First-principles data

Formula	Space group	Functional	Principal EFG component V_zz at the I site [×10²¹ V/m²]	I quadrupolar asymmetry parameter η_Q	Size of the I NMR quadrupolar coupling C_Q [MHz]	Highest nuclear quadrupole resonance frequency of iodine [MHz]
CdZrI6	P-31m	r2SCAN+rVV10	-26.9	0.51	448	129